First-principles data

compound	space group	system	method	remark	ΔHf [eV/atom]	measured
MoAlB4	#191	-	MS-PBEl	-	-0.16	-
Ni(BrO3)2 (nickel bromate)	#143	-	r²SCAN+U	-	-0.19	-
Sc3SbO7	#63	-	r2SCAN	-	-3.10	-
ThRuSi2	#11	-	r2SCAN	-	-0.89	-
Au2HfS3	#11	-	r²SCAN+rVV10	-	-0.89	-
Zr3ScV4Ge4	I4mm	-	PBEsol	-	-0.72	-
ZnGaPO	#29	-	MACE-MPA-0 (machine-learned potential)	-	-0.94	-
K2FePuO6	#225	-	r²SCAN+U	-	-2.23	-
Hf3CAs	#63	-	r2SCAN	-	-1.03	-
Zn4OF6	#186	-	r2SCAN	-	-2.32	-
Mg2TaVO6	R3	-	r²SCAN+U	-	-2.99	-
orthorhombic perovskite calcium titanate	-	-	revTPSS	doubtful: it includes the strain energy of another functional's geometry	-3.19	formation enthalpy = -1660.6 kJ/mol (298 K)
Sr2LaPt	#129	-	r2SCAN	-	-0.64	-
ordered Mg0.25Zn0.25Cd0.5Te	#6	-	PET-OMAD-S (machine-learned potential)	-	-0.49	-
Cu2PtIn	#139	-	HSE06	doubtful: it includes the strain energy of another functional's geometry	-0.30	-
Ba4Sr2Te3S3	Cm	-	PBEsol	-	-1.91	-
KH (potassium hydride)	#225	-	r²SCANh	-	-0.29	formation enthalpy = -14.4 kcal/mol
ordered Ba0.25Sr0.75ZrO3	#107	-	r²SCANh	-	-3.59	-
Li2CaCdSb2	#26	-	r2SCAN	-	-0.77	-
CdGa4Sb4S	R3m	-	PBEsol	-	-0.21	-
ordered NaMg0.5Hg0.5F3	#146	R3 configuration, 77% heteroatomic pairs	rMS-RPBEl	doubtful: it includes the strain energy of another functional's geometry	-2.40	-
BaMnO3 (barium manganite)	#186	-	RPBE	-	-2.16	-
TaMoIr2	Cmmm	-	HSE06	doubtful: it includes the strain energy of another functional's geometry	-0.53	-
Fe3Ru	#59	-	r2SCAN	-	0.15	-
AgCuPO4	#61	-	r²SCAN+U	-	-1.59	-
Hf5Fe4Zn	P4/mmm	-	r2SCAN	-	-0.16	-
HfAuZn2	#216	-	HSE06	-	-0.30	-
Sr4GeP4	#218	-	r²SCAN+rVV10	-	-1.16	-
ordered Cd0.5Hg0.5Ru2P	#38	1:1 superlattice	LDA	doubtful: it includes the strain energy of another functional's geometry	-0.28	-
ordered InSnSb0.25As0.75	#215	-	PET-OMAD-S (machine-learned potential)	-	0.22	-
SrTeO3·H2O	P21/c	-	r²SCAN+rVV10	-	-1.77	-
Rb2Zn2AsP	P-3m1	2 + 2 superlattice	HSE06	-	-0.50	-